Simulation summary

Cd2 S1 Te1 (I-42d) | a thermal average over PBEsol's bands (fitted to HSE06's) | electron conductivity effective mass (HSE06) 0.138 m₀